Compound & Space group & Method & Remark & Result \\
\hline
Pb$_3$GeSi$_6$ & R3m & GGA-PBEsol & - & volume of the unit cell (hexagonal axes) 769.4 Å³; number of formula units Z 3; volume per atom 25.65 Å³ \\
CsKRuF$_6$ & F$\bar{4}$3m & CHGNet 0.3.0 (machine-learned potential) & - & volume of the unit cell (Z = 4) 683.8 Å³; volume per atom 18.99 Å³ \\
PbMnO$_4$ & P2$_1$/c & PBE+U & - & volume of the unit cell (24 atoms) 367.7 Å³; volume per atom 15.32 Å³ \\
TiCoCuAl & Pmmm & EAM (force field) & doubtful: it relaxed to a cell whose proportions differ from the given one's by over 8% & volume of the unit cell 57.25 Å³; number of atoms in the cell 4 \\